First-principles data

| formula | symmetry | system | method | remark | result |
|---|---|---|---|---|---|
| Ag2HfF7 | C2/c | - | r²SCAN | has imaginary modes | lowest phonon frequency ω_min (imaginary shown as negative) -19 cm⁻¹; maximum phonon frequency 544 cm⁻¹; frequency of the uppermost LO branch as q → 0 543 cm⁻¹ |
| TiTa3V8 | P3m1 | - | r²SCAN | - | elastic stiffness constant C11 243 GPa; elastic stiffness constant C12 182 GPa; elastic stiffness constant C13 160 GPa; elastic stiffness constant C33 274 GPa; elastic stiffness constant C44 32.5 GPa; elastic stiffness constant C14 -1.7 GPa |
| tetragonal PbTiO3 | P4mm | -1% (110) biaxial strain | TPSSh | - | calculated lowest direct bandgap 3.581 eV |
| Sr3CuAg intermetallic | C2/m | - | r²SCAN | - | plasma energy 2.70 eV; square root of the mean-square Fermi velocity 3.89 ×10⁵ m/s; interconnect figure of merit ρλ 28.0 ×10⁻¹⁶ Ω m²; smallest intraband plasma frequency 2.18 eV; max. plasma freq. 3.11 eV; ρλ along the most favorable axis 21.8 ×10⁻¹⁶ Ω m² |